First-principles data

Formula; Space group; Theory; Result
Co4Cu3Be2Al3; P4/mmm; r2SCAN meta-GGA; "conventional cell volume 127.7 Å³; number of atoms in the cell 12; volume per atom 10.64 Å³"
MnFe2Pd3; P4/mmm; DFT (PBE); conventional cell volume (6 atoms) 85.51 Å³
Bi4I3Br; Cmc2_1; r2SCAN+rVV10; "conventional cell volume 1244 Å³; number of formula units Z 4"
CuAs2; Pnnm; r2SCAN meta-GGA; "conventional cell volume 104.0 Å³; number of atoms in the cell 6"
inverse perovskite potassium auride oxide; -; r2SCAN meta-GGA; conventional cell volume (Z = 1) 142.9 Å³
Ag2HgPbTe4; I-42m; DFT (PBEsol); "conventional cell volume 538.5 Å³; number of atoms in the cell 16"
B19 WIr; Pmma; r2SCAN meta-GGA; "conventional cell volume 59.44 Å³; number of formula units Z 2"
CsPaS3; P6_3/mmc; r2SCAN meta-GGA; "conventional cell volume 649.4 Å³; number of atoms in the cell 20"
CsTiSe2; C2/c; r2SCAN+rVV10; "conventional cell volume 549.8 Å³; number of atoms in the cell 16; volume per atom 34.36 Å³"
V6Mn5Ru; Immm; r2SCAN meta-GGA; conventional cell volume (Z = 2) 321.1 Å³
CuYSn; P63mc; HISS; "conventional cell volume 129.4 Å³; number of formula units Z 2"
Cs3Bi2Br9; P-3m1; DFT (PBEsol); "conventional cell volume 531.8 Å³; number of atoms in the cell 14; volume per atom 37.99 Å³"
ordered InP0.875Sb0.125; P-4m2; r2SCAN meta-GGA; conventional cell volume (16 atoms) 428.9 Å³
Pb3Te4; R-3m; rev-vdW-DF2; conventional cell volume (hexagonal axes, Z = 3) 720.8 Å³
spinel CdAl2O4; Fd-3m; DFT (PBE); "conventional cell volume 606.5 Å³; number of atoms in the cell 56"
RaOs2O6; P41212; r2SCAN meta-GGA; conventional cell volume (36 atoms) 509.8 Å³